First-principles data

Compound  Symmetry  Method  Remark  B/G  Longitudinal sound velocity [km/s]  Transverse sound velocity [km/s]  Mean acoustic wave velocity [km/s]  TD [K]  Minimum lattice thermal conductivity κ_min [W m-1 K-1]
cubic ZnAl5S8  #216  r2SCAN  metallic, and in good metals electrons carry most of the heat  2.86  6.74  3.29  3.70  420  1.1